crystal; symmetry; case; theory; remark; result; expt.
NOClF4; Cm; -; r²SCAN+D4; -; "field gradient Vzz at Cl -75.75 10²¹ V/m²; asymmetry η of the gradient at Cl 0.02; quadrupole resonance frequency of ³⁵Cl 74.82 MHz; quadrupole coupling of ³⁵Cl 149.64 MHz"; -
SrPd2H2; P6/mmm; -; r2SCAN meta-GGA; -; energy of formation -0.45 eV/atom; -
Ag2HgTiS4; I-4; -; r²SCAN+rVV10; -; "density 5.33 g/cm³; energy above competing phases 53 meV/atom; cohesive energy 3.66 eV/atom"; -
BaAl2O4; I-4; -; HSE06 hybrid DFT; -; calculated least direct gap 5.86 eV; BaAl2O4 (P63): band gap = 5.8 eV (approximate)
RaIr2Si2; I4/mmm; -; r2SCAN meta-GGA; -; "phonon-limited resistivity at 300 K along the best direction in r2SCAN 14.44 μΩ cm; ratio of the highest to the lowest resistivity by direction in r2SCAN 2.03; phonon-limited resistivity at 77 K by Ziman's formula in r2SCAN 3.40 μΩ cm; rise of the phonon-limited resistivity with temperature at 300 K in r2SCAN 0.381 % per K; Drude lifetime of the electrons at 300 K in r2SCAN 21.1 fs; plasma energy in r2SCAN 3.26 eV"; -
KPb2SbTe4; R3m; -; r²SCAN+rVV10; without LO-TO splitting; top optical phonon 154 cm-1; -
L12 HfRh3; -; -; GGA-PBE; -; calculated band gap 0.00 eV; band gap = 0 eV (Cu3Au type, a metal, no gap)
La2AlO3N; I4mm; -; r2SCAN meta-GGA; -; "density 6.71 g/cm³; energy above competing phases 48 meV/atom; cohesive energy 6.59 eV/atom"; -
Bi2Ge2Te3Se2; P-3m1; -; r²SCAN+D4; -; volume 29.0 Å³/atom; -
Li2BrCl; P4/mmm; -; HSE06@PBE; -; calculated band gap 6.90 eV; -
LiScS2; R-3m; -; r2SCAN meta-GGA; -; static permittivity 19.1; -
rocksalt SrTe; -; +3.6% biaxial strain in the (111) plane; PET-OMat-S (machine-learned potential); -; volume 39.5 Å³/atom; -